First-principles data

According to r2SCAN meta-GGA, LiMg₁₅ (space group P6̄m2) has a compression modulus of 38 GPa.
According to r2SCAN+rVV10 with HSE06 band edges, Ni at the Mo position (Ni(Mo)) in molybdenum trioxide-II has a PL band width W(300 K) for electron capture by the +1 state of 0.59 eV.
At the r2SCAN meta-GGA level, O₁₁P₂W₂ (space group Pnnm) shows a ΔE_hull of 14 meV atom⁻¹, a cohesive energy (E_coh) of 5.90 eV/atom, a density of 5.30 g/cm³ and a ΔE_f with SOC of -2.289 eV/atom.
At the r2SCAN meta-GGA level, Ba₃Ge₄Pd₄ (space group Immm) shows an ε_2 at 0.5 eV excluding the intraband (Drude) term of 37, an ε_2 at 0.75 eV excluding the intraband (Drude) term of 26, an ε_2 at 1 eV excluding the intraband (Drude) term of 37, an ε_2 at 1.25 eV excluding the intraband (Drude) term of 28, an ε_2 at 1.5 eV excluding the intraband (Drude) term of 18 and an ε_2 at 2 eV excluding the intraband (Drude) term of 8.7.
According to r2SCAN+rVV10 with HSE06 band edges, Br at the Se position (Br(Se)) in Mg₂P₂Se₆ (space group R3̄) (in the growth environment that most promotes this defect) has a defect formation energy at mid-gap of 1.35 eV.
At the r2SCAN with spin–orbit coupling level, n-type conduction in Bi₃InSe₈Sn₂ (space group C2/m) (remark: The undoped crystal's own electrons and holes change the coefficient by 10 μV/K or more up to 10¹⁹ per cm³ at 300 K, up to 10¹⁹ at 600 K and up to 10²⁰ at 900 K, and the second set's often at heavier doping and lower temperature too. Those values hang on the gap, and on giving electrons and holes the same relaxation time. r2SCAN usually makes a gap too narrow. HSE06 gives these bands a gap of 0.08 eV) shows a (S²σ/τ)_max at T = 300 K of 2.6 ×10¹⁰ W/(m K² s), a (S²σ/τ)_max at T = 600 K of 3.8 ×10¹⁰ W/(m K² s) and a (S²σ/τ)_max at T = 900 K of 5.3 ×10¹⁰ W/(m K² s).
At the r2SCAN+rVV10 level, BaBi₂In (space group P4/mmm) shows a g(E_F) of 0.41 per eV per atom.
According to r2SCAN+D3(BJ), Nb substituting for Sn (site 1 of 3) in ZrSn3S8 (space group P3m1) (1 in 9) (remark: doubtful) has a total magnetic moment per cell of 0.249 μ_B and a maximum spin magnetic moment on a single atom of 0.113 μ_B.
At the r2SCAN meta-GGA level, the (2 0 1̄) surface of HfO₄Zn₂ (space group C2/m) (O-terminated, with Zn beneath, from the bulk band edges) shows an E_vac − E_VBM of 7.29 eV.
At the r2SCAN+rVV10 level, Br₂CeCl₂ (space group P2/c) shows a mean Bader basin volume V_Bader of Ce of 18.4 Å3, a mean Bader basin volume V_Bader of Br of 39.8 Å3 and a mean Bader basin volume V_Bader of Cl of 32.7 Å3.
According to DFT-LDA, ordered PbGe₀.₈Sn₀.₂ (space group Imm2) (remark: doubtful: it includes the strain energy of another functional's geometry) has an enthalpy of formation of 0.25 eV/atom.
According to HSE06 hybrid DFT, an interstitial H atom (Hᵢ) in γ-tin nitride has an E(+/0) - E_VBM of 1.64 eV and a donor ionization energy (+/0) of 0.00 eV.
At the r2SCAN+rVV10 level, Ga₂La₂Se (space group R3̄m) shows a La 5d PDOS at E_F (states/eV/La atom) of 0.56, a La 4f PDOS at E_F (states/eV/La atom) of 0.075, a Ga 4s PDOS at E_F (states/eV/Ga atom) of 0.008, a Ga 4p PDOS at E_F (states/eV/Ga atom) of 0.15 and a Se 4p PDOS at E_F (states/eV/Se atom) of 0.081.
According to r2SCAN+rVV10, a Fm3̄m Ir₂P(100)/Fm3̄m TaN(100) junction has an interface separation energy of 4.55 J/m², a shortest distance across the interface of 2.38 angstrom and a contact potential of 2.01 eV.
At the r2SCAN meta-GGA level, Ba₂O₄Ta (space group I4/mmm) shows a resistivity ρ_a at T = 300 K of 27 μΩ-cm and a ρ_c(300 K) of 68 μΩ-cm.
At the r2SCAN with HSE06 band edges level, P vacancy in Hg2Ge2AsP3 (space group C2) (site 4c at 0.25 0.24 0.28) (remark: further charges may be stable) shows a number of unpaired electrons per defect of charge 0 of 1 and a number of unpaired electrons per defect of charge -1 of 0.00.
According to r2SCAN with spin–orbit coupling, C₁₄H₉BrN₂O₂ (space group P2₁) has a magnitude of the valence-band spin splitting of 2 meV and a conduction-electron spin splitting of 1 meV.
According to r2SCAN meta-GGA, Ag₂Mg₁₀Sr (space group Fmmm) has a Drude plasma energy ħΩ_p of 5.10 eV, an rms electron group velocity at E_F of 6.55 ×10⁵ m/s, a resistivity–mean free path product (ρλ) of 13.6 ×10⁻¹⁶ Ω m², an ω_p,min of 4.86 eV, a max. plasma freq. of 5.41 eV and a ρ_0λ along the best axis of 12.9 ×10⁻¹⁶ Ω m².
According to r2SCAN+U, Cu₂La₂O₅ (space group Cc) has a mean Bader basin volume V_Bader of La of 18.1 Å3, a mean Bader basin volume V_Bader of Cu of 10.0 Å3 and a mean Bader basin volume V_Bader of O of 12.7 Å3.
According to r2SCAN with spin–orbit coupling, ordered Mg₀.₅Zn₀.₅Te (space group I4̄2d) has a spin-orbit split-off energy of 0.84 eV, a magnitude of the valence-band spin splitting of 0.00 meV and a conduction-electron spin splitting of 0.00 meV.
At the r2SCAN meta-GGA level, Ce₂Cu₅Zn₂ (space group R3̄m) shows an enthalpy of formation of -0.17 eV/atom.
At the r2SCAN+U+rVV10 level, CoO₃Sb (space group P2₁/c) shows an enthalpy of formation of -1.46 eV/atom.
According to r2SCAN+rVV10, calcium triflate (space group R3̄) has a specific heat c_v at 298 K of 0.798 kJ/(kg K).
According to DFT (PBEsol), Sc4GaN5 (space group Immm) has an enthalpy of formation of -1.65 eV/atom.